Calculated properties

Sr3PdGa10O20 (No. 12) | r²SCAN shifted to the HSE06 gap | long-wavelength index of refraction: 1.85 | electronic dielectric constant: 3.43 | refractive index at 589 nm: 1.89 | long-wavelength birefringence: 0.070 | optical birefringence at 589 nm: 0.080 | Abbe number: 30
MoRu3Al2 (No. 123) | DFT-r2SCAN | G: 111 GPa | modulus of elasticity in tension: 288 GPa | Poisson's ratio ν: 0.30 | volumetric mass density: 9.12 g/cm³ | bulk modulus −V(∂P/∂V): 240 GPa | Ranganathan–Ostoja-Starzewski anisotropy index: 0.39
MgCd2GeTe2Se2 (No. 160) | DFT-r2SCAN | r2SCAN electronic dielectric constant: 10.32
Y2ScIr2 (No. 127), 193Ir Mössbauer spectrum | DFT-r2SCAN | isomer shift (IS) at the Ir site relative to Ir metal: 2.29 mm/s
Mg2Sc2Ni (No. 69) | DFT-HSE06 | calculated Eg: 0.00 eV
BiSnBS4 (No. 4), holes | HSE06 with spin–orbit coupling | thermopower at room temperature for a doping level of 1e+18 cm⁻³: 571 μV K⁻¹ | thermopower at room temperature for a doping level of 1e+19 cm⁻³: 373 μV K⁻¹ | thermopower at room temperature for a doping level of 1e+20 cm⁻³: 180 μV K⁻¹ | thermopower at room temperature for a doping level of 1e+21 cm⁻³: 35 μV K⁻¹
Sn2TeS3 (C2/m), Mn on Sn's site, site 4i at 0.25 0 0.5, in the growth that favours it most | r²SCAN+rVV10 with HSE06 band edges | formation energy E_f of the defect with charge -1 for a Fermi level at the top of the valence band: 1.41 eV
NaTmGeO4 (Pnma) | DFT-r2SCAN | G: 53.8 GPa | modulus of elasticity in tension: 137 GPa | Poisson's ratio ν: 0.28 | volumetric mass density: 5.83 g/cm³ | bulk modulus −V(∂P/∂V): 103 GPa | Ranganathan–Ostoja-Starzewski anisotropy index: 0.03